{"compound": "Na2SiN2", "space_group": "Ibam, No. 72", "method": "DFT (r2SCAN)", "ΔEf [eV/atom]": -0.8}
{"compound": "NpScK2Se4", "space_group": "P2/m, No. 10", "method": "r2SCAN+rVV10 shifted to the HSE06 gap", "calculated absorption edge offset above Eg [eV]": 0.04, "energy at which direct absorption first reaches 10 per micrometre [eV]": 2.06, "direct-transition absorption coefficient α(589 nm) [per μm]": 13, "ideal PCE at 0.5 μm absorber thickness (direct transitions only) [%]": 30.4}
{"compound": "Mn3Na6Cl14", "space_group": "P3, No. 143", "method": "r2SCAN+U+rVV10", "formation energy relative to the convex hull [meV/atom]": 43, "crystal density [g/cc]": 2.33}
{"compound": "BaTa2O6", "space_group": "Pbam", "system": "(100) surface", "method": "DFT (r2SCAN)", "VBM depth below vacuum [eV]": 6.1}
{"compound": "C19H12O2S2", "space_group": "C2/c, No. 15", "method": "r2SCAN+rVV10 shifted to the HSE06 gap", "energy at which direct absorption first reaches 1 per micrometre [eV]": 3.44, "calculated absorption edge offset above Eg [eV]": 0.05, "energy at which direct absorption first reaches 10 per micrometre [eV]": 3.51, "direct-transition absorption coefficient α(589 nm) [per μm]": 0.00, "ideal PCE at 0.5 μm absorber thickness (direct transitions only) [%]": 1.5}
{"compound": "Au2In3P5", "space_group": "P4/mmm, No. 123", "method": "hybrid DFT (HSE06)", "remark": "doubtful: it includes the strain energy of another functional's geometry", "ΔEf [eV/atom]": 0.2}
{"compound": "Ni2La", "space_group": "I4_1/amd, No. 141", "method": "DFT (r2SCAN)", "abs(CQ) for Ni [MHz]": 4.75, "max. NQR freq. (Ni) [MHz]": 2.38}
{"compound": "Ce2CmN3", "space_group": "Immm", "method": "DFT (r2SCAN)", "V/N [Å3/atom]": 16}
{"compound": "AlHg2CuTe4 (100)", "space_group": "Pmn2_1, No. 31", "system": "top layer Hg2Te2, then CuAlTe2 and, on the other side, top layer CuAlTe2, then Hg2Te2", "method": "r2SCAN+rVV10", "surface energy averaged over both terminations [J/m2]": 0.34, "mean surface stress (fxx + fyy)/2 (tension positive) [N/m]": 0.3}
{"compound": "Ir2Sr2Si", "space_group": "C2/c, No. 15", "method": "DFT (r2SCAN)", "resistivity–mean free path product along the worst axis [×10⁻¹⁶ Ω m²]": 90.3}
{"compound": "ZnCu4Zr", "space_group": "F-43m, No. 216", "method": "DFT (r2SCAN)", "bulk elastic modulus [GPa]": 148}
{"compound": "NiS2", "space_group": "P-3m1, No. 164", "method": "HSE06+D3(BJ)", "frequency of the lowest Γ-point optical mode (negative values denote imaginary frequencies) [cm^-1]": 269.9}
{"compound": "RhHf3N", "space_group": "Cmcm, No. 63", "method": "DFT (r2SCAN)", "free-carrier plasma energy without interband screening [eV]": 3.06, "unscreened plasma energy (minimum over polarisation directions) [eV]": 2.25, "energy of the lowest plasmon mode [eV]": 15.43, "−ε1/ε2 at 633 nm": 0.01, "solar absorptance αs (opaque) [%]": 46, "light transmittance τv of a 10 nm layer [%]": 28}
{"compound": "Al2Ti3Zr3Si", "space_group": "P-62m, No. 189", "system": "in the Zr3Ti3Sn2Si lattice", "method": "hybrid DFT (HSE06)", "N(E) within ~0.2 eV of EF [states/eV per atom]": 0.640}
{"compound": "MnMg2SrH8", "space_group": "P-3m1, No. 164", "method": "hybrid DFT (HSE06)", "calculated min. direct gap [eV]": 2.95}
{"compound": "FeCd2Rb3Cl9", "space_group": "C2/m, No. 12", "method": "r2SCAN+U+rVV10", "density of states effective mass for electrons [m_0]": 0.31, "Nc at room temperature [per cm³]": 4.4e+18, "ΔE to next CB (same spin) [eV]": 0.72, "hole effective mass [m_0]": 42, "DOS effective mass m*_DOS (holes) [m_0]": 12, "valence band effective density of states Nv at room temperature [per cm³]": 1e+21}